Simulation summary

compound	symmetry	functional	remark	result
monoclinic Ni2Ca3Ge3O12	No. 15	r2SCAN+U	-	total magnetic moment 2.0 μB per formula unit
cubic RuH3	No. 221	r²SCAN	-	magnetic moment 0.00 μB/formula unit
triclinic MoNOF7	No. 2	r2SCAN+rVV10	-	magnetic moment per formula unit 0.00 μB
rhombohedral Ti2LiAsTe2	No. 166	r2SCAN+rVV10	-	total magnetic moment 0.00 μB per formula unit
TlLuZrF10	P21	r²SCAN	-	magnetic moment 0.00 μB per formula unit
Li7Sn	R-3m	GGA-PBE	-	total magnetic moment 0.00 μB per formula unit
BC6N	R3m	r²SCAN	-	net moment 0.00 μB/formula unit
monoclinic Mn2BeF6	No. 15	r2SCAN+U	-	total magnetic moment 0.00 μB per formula unit
cubic Mn7O8	No. 225	HSE06	the magnetic order is undecided	total spin moment 3.0 μB/formula unit
triclinic Mo3S7	No. 2	r2SCAN+rVV10	-	magnetic moment 0.00 μB/formula unit
trigonal PdRb2C2	No. 164	r²SCAN	-	net magnetic moment 0.00 μB/formula unit
orthorhombic VMnSb2O8	No. 65	r²SCAN	other calculations of this phase find no net moment	total magnetic moment per formula unit 6.0 μB